r2SCAN+U run on B1 Mn1 Mo1 O4 (Pnma, orthorhombic) finished: largest atomic moment = 4.20 μB, magnetisation = 0.00 T, lead of parallel spins over the best other order = -92 meV per magnetic atom
r2SCAN+U run on B2 O4 V1 (P2_1/c, monoclinic) finished: largest atomic moment = 2.24 μB, magnetisation = 0.00 T, lead of parallel spins over the best other order = -11 meV per magnetic atom
r2SCAN run on Sr7Ag24BeF48 (Cm) finished: largest atomic moment = 0.48 μB, magnetisation = 0.02 T, lead of parallel spins over the best other order = -1 meV per magnetic atom
r2SCAN run on Co1 Ni2 Ta1 (Pmmn, orthorhombic) finished: largest atomic moment = 1.39 μB, magnetisation = 0.00 T, size of the spin polarisation at Fermi level = 0.00 %, lead of parallel spins over the best other order = -84 meV per magnetic atom
r2SCAN+U run on MgNi9Ge2AsO16 (R-3m) (remark: the magnetic order is undecided) finished: largest atomic moment = 1.64 μB, magnetisation = 0.24 T, size of the spin polarisation at Fermi level = 3 %, lead of parallel spins over the best other order = -28 meV per magnetic atom
r2SCAN run on perovskite CaTcO3 finished: largest atomic moment = 1.53 μB, magnetisation = 0.00 T, lead of parallel spins over the best other order = -241.1 meV per magnetic atom
r2SCAN+U run on Magnéli phase V6O11 finished: largest atomic moment = 1.40 μB, magnetisation = 0.54 T, lead of parallel spins over the best other order = 5 meV per magnetic atom
r2SCAN+U run on MnAs2O4 (P42/mbc) finished: largest atomic moment = 4.17 μB, magnetisation = 0.00 T, lead of parallel spins over the best other order = -52 meV per magnetic atom
r2SCAN+rVV10 run on GdCu3O3 (P2/c) (remark: the magnetic order is undecided) finished: largest atomic moment = 6.85 μB, magnetisation = 0.00 T, lead of parallel spins over the best other order = -4 meV per magnetic atom
r2SCAN+U run on O4 V3 (C2/c, monoclinic) finished: largest atomic moment = 2.00 μB, magnetisation = 0.00 T, lead of parallel spins over the best other order = -61 meV per magnetic atom
r2SCAN run on Nb2 O6 V1 (P4_2/mnm, tetragonal) finished: largest atomic moment = 1.89 μB, magnetisation = 0.00 T, lead of parallel spins over the best other order = -16 meV per magnetic atom
r2SCAN+rVV10 run on FeSb3C8N8H20F24 (P1, triclinic) (remark: the magnetic order is undecided) finished: largest atomic moment = 2.30 μB, magnetisation = 0.05 T, lead of parallel spins over the best other order = 0.0 meV per magnetic atom